First-principles data

Compound	Symmetry	System	Method	Result
Bi2ScInO	No. 123	-	HSE06	softest optical mode frequency at q = 0 (negative if unstable) -29.67 cm^-1
BaWF6	No. 225	+2% [001] uniaxial strain	r²SCAN	softest optical mode frequency at q = 0 (negative if unstable) 22.68 cm^-1
MgScPtCu	No. 216	-	HISS	softest optical mode frequency at q = 0 (negative if unstable) 87.96 cm^-1
half-Heusler TiPtGe	No. 216	-	r²SCAN	softest optical mode frequency at q = 0 (negative if unstable) 196.9 cm^-1; average high-frequency dielectric constant 17.45; orientationally averaged refractive index in the long-wavelength limit 4.177; birefringence Δn (ne − no) 0.000